Calculated properties

Bi2 Li1 Na1 Te4 (Cmmm, #65) / DFT (r2SCAN) / volume of the conventional unit cell 493.1 Å³ / number of formula units Z 2
AgPbSeI (R3m) / DFT (PBEsol) / unit-cell volume (hexagonal axes) 333.7 Å³ / number of atoms in the cell 12 / volume per atom 27.81 Å³
CuCrTe2 (P-4m2) / SevenNet-0 (machine-learned potential) / volume of the unit cell 111.8 Å³ / number of atoms in the cell 4 / volume per atom 27.95 Å³
SrAu2Sn2 (P21/m) / DFT (PBEsol) / conventional cell volume 246.3 Å³ / number of atoms in the cell 10
ferroelectric lithium niobate / SevenNet-l3i5 (machine-learned potential) / cell volume (hexagonal axes) 333.6 Å³ / number of atoms in the cell 30
In2 N4 Sc1 Y1 (Cm, #8) / LAK / conventional cell volume 211.1 Å³ / number of formula units Z 2
S1 Se1 Sn4 Te2 (Pm, #6) / rev-vdW-DF2 / unit-cell volume 233.3 Å³ / number of atoms in the cell 8
Hf1 Sb4 Y4 Zr3 (C2/m, #12) / hybrid DFT (HSE06) / volume of the unit cell 603.5 Å³ / number of formula units Z 2 / volume per atom 25.15 Å³
orthorhombic Ag2SO4 (Fddd) / PBE+D3(BJ) / unit-cell volume (56 atoms) 773.6 Å³
Ba1 Cu1 O6 Te1 (P312, #149) / DFT (PBEsol) / cell volume V 131.3 Å³ / number of formula units Z 1
In1 Se2 Y1 (R3m, #160) / HISS / unit cell volume (hexagonal axes, Z = 3) 346.2 Å³
Fe2 Mn1 Mo1 (Immm, #71) / DFT (PBEsol) / volume of the unit cell 95.41 Å³ / number of formula units Z 2
molybdenum trioxide (MoO3) (P63/m, #176) / r2SCAN+U / unit cell volume (24 atoms) 368.9 Å³ / volume per atom 15.37 Å³
Fe1 Mn2 (P-62m, #189) / DFT (r2SCAN) / volume of the conventional unit cell (Z = 3) 125.2 Å³ / volume per atom 13.91 Å³
Al2 Fe1 Mn1 (P4/mmm, #123) / MACE-MPA-0 (machine-learned potential) / unit-cell volume 49.77 Å³ / number of atoms in the cell 4
RbMg4PAs2 (P4/mmm) / DFT (PBEsol) / volume of the unit cell (Z = 1) 199.3 Å³